With r²SCAN+D4, we obtain for GeCH₆ in R3 a magnetic moment of 0.00 μB per formula unit. Calculations on sodium magnesium hydride in Pm-3m with r²SCAN yield a magnetic moment of 0.00 μB per formula unit. Calculations on YPd₃O₄ in Pm-3n with GGA-PBEsol yield a magnetic moment of 0.00 μB per formula unit. Calculations on Ga7AlSb8 in F-43m with r²SCAN+rVV10 yield a magnetic moment of 0.00 μB per formula unit. With GGA-PBEsol, we obtain for SrY₃Pd₄ in Im-3m a magnetic moment of 0.00 μB per formula unit. Calculations on yttrium nickelate in R-3 with r²SCAN+U+rVV10 yield a magnetic moment of 1.0 μB per formula unit. With r²SCAN, we obtain for Ca₅Au₄ in P2₁/c a magnetic moment of 0.00 μB per formula unit. Calculations on LiEr4Ge4 in Pnma with r²SCAN (remark: 4f moments left out) yield a magnetic moment of 0.00 μB per formula unit. With r²SCAN, we obtain for caesium hexafluorogermanate in P-3m1 a magnetic moment of 0.00 μB per formula unit. Calculations on LiBe₄PSe₃ in P3m1 with r²SCAN yield a magnetic moment of 0.00 μB per formula unit. Calculations on TiV₂O₇ in R-3 with r²SCAN+U+rVV10 yield a magnetic moment of 0.00 μB per formula unit. With r²SCAN+rVV10, we obtain for Cs₂BaMn₄P₄ in I4/mmm a magnetic moment of 0.00 μB per formula unit.